Computed values

With HSE, we obtain for (NH₄)₂MnF₆ in No. 186 a largest absolute integrated magnetization in any Mn atomic sphere of 2.54 μ_B.
With HSE, we obtain for Ba4PdSBr2 in P2/m a largest absolute integrated magnetization in any Ba atomic sphere of 0.10 μ_B.
Calculations on MgV₆O₅F₁₉ in No. 1 with HSE yield a largest absolute integrated magnetization in any V atomic sphere of 0.77 μ_B.
Calculations on BaLa₄Cu₄FeO₁₃ in No. 83 with HSE yield a largest absolute integrated magnetization in any Fe atomic sphere of 3.92 μ_B and a largest absolute integrated magnetization in any Cu atomic sphere of 0.66 μ_B.
Calculations on PtInF₆ in No. 2 with HSE yield a largest absolute integrated magnetization in any Pt atomic sphere of 0.57 μ_B.
With HSE, we obtain for K3Cr(PO4)2 in C2/m a largest absolute integrated magnetization in any Cr atomic sphere of 2.48 μ_B.
With HSE, we obtain for Co₂Te₅ in No. 15 a largest absolute integrated magnetization in any Co atomic sphere of 1.17 μ_B and a largest absolute integrated magnetization in any Te atomic sphere of 0.16 μ_B.
With HSE, we obtain for AgMgP2O7 in C2 a largest absolute integrated magnetization in any Ag atomic sphere of 0.56 μ_B.
With HSE, we obtain for AgAl₂O(BO₃)₂ in No. 5 a largest absolute integrated magnetization in any Ag atomic sphere of 0.55 μ_B and a largest absolute integrated magnetization in any O atomic sphere of 0.10 μ_B.
Calculations on MgFeSnF₆ in No. 5 with HSE yield a largest absolute integrated magnetization in any Fe atomic sphere of 3.43 μ_B.
With HSE, we obtain for Ge₂MoF₈ in No. 2 a largest absolute integrated magnetization in any Mo atomic sphere of 1.07 μ_B.
Calculations on ZnCr(BO₃)₂ in No. 148 with HSE yield a largest absolute integrated magnetization in any Cr atomic sphere of 1.76 μ_B.